First-principles data

Calculations on LaMn2C2 (Fddd) with r2SCAN yield an average interband ε₂ between 800 and 2500 nm of 30.
With r2SCAN, we obtain for Pd3Cu2As (Cmmm) an average interband ε₂ between 800 and 2500 nm of 49.